According to r²SCAN+rVV10, WV3S6Te2 (space group P3m1) (remark: another spin order may be lower) has a total magnetic moment of 2.87 μB/formula unit.
According to PBEsol, rhombohedral CoNi2Cu (space group R-3m) has a total magnetic moment of 2.70 μB/formula unit.
According to r2SCAN, CaPb2Sb2 (space group R-3m) has a total magnetic moment of 0.00 μB/formula unit.
At the r2SCAN level, cubic Zr2FeRh (space group Fm-3m) shows a total magnetic moment of 1.07 μB/formula unit.
According to r2SCAN, monoclinic Mg2Zr3O8 (space group C2/m) has a total magnetic moment of 0.00 μB/formula unit.
According to PBEsol+SOC, orthorhombic CaGdIrPt (space group Amm2) (remark: another spin order may be lower) has a total magnetic moment of 6.95 μB/formula unit.
According to PBEsol, cubic ZrIrCoAl (space group F-43m) (remark: other calculations of this phase find no net moment) has a total magnetic moment of 0.99 μB/formula unit.
According to r2SCAN, KTlLa4O4Te3 (space group I4mm) has a total magnetic moment of 0.00 μB/formula unit.
At the r2SCAN level, cubic Li3Ge (space group Fm-3m) shows a total magnetic moment of 0.00 μB/formula unit.
At the LDA level, inverse Heusler Mn2CoSi shows a total magnetic moment of 3.00 μB/formula unit.
According to LDA, Fe2CuPdTe8 (space group C2/m) has a total magnetic moment of 0.31 μB/formula unit.
At the r²SCANh level, olivine LiFePO4 (remark: in its own antiferromagnetic order) shows a total magnetic moment of 0.00 μB/formula unit.
At the PBEsol level, FeNiTlS2 (space group I-4m2) (remark: not the ground state) shows a total magnetic moment of 2.08 μB/formula unit.
At the r²SCAN+rVV10 level, RhCd7Zn8Sn16Sb32 (space group P-4) shows a total magnetic moment of 0.00 μB/formula unit.
At the r2SCAN level, orthorhombic Zr2Ga6H (space group Amm2) shows a total magnetic moment of 0.00 μB/formula unit.
At the r2SCAN level, SmMg4Rh5 (space group P4/mmm) (remark: 4f moments left out) shows a total magnetic moment of 0.00 μB/formula unit.
At the r²SCAN+U level, monoclinic PbCuNiF6 (space group C2/c) shows a total magnetic moment of 0.00 μB/formula unit.
At the PBEsol level, tetragonal NbFe2Pt (space group P4/mmm) shows a total magnetic moment of 2.73 μB/formula unit.
According to r2SCAN, tetragonal CsYScThTe2 (space group P4mm) has a total magnetic moment of 0.00 μB/formula unit.
At the MS0 level, MnCoPtAl (space group F-43m) shows a total magnetic moment of 5.00 μB/formula unit.
According to r2SCAN, SrVH2O (space group I4/mcm) has a total magnetic moment of 0.00 μB/formula unit.
At the r²SCAN+U level, monoclinic Mg15V2O18 (space group C2/m) shows a total magnetic moment of 0.00 μB/formula unit.
According to r2SCAN, Ag2CdGeTe4 (space group I-4) has a total magnetic moment of 0.00 μB/formula unit.
At the PBEsol level, trigonal ScMn2Sb2 (space group P-3m1) shows a total magnetic moment of 0.00 μB/formula unit.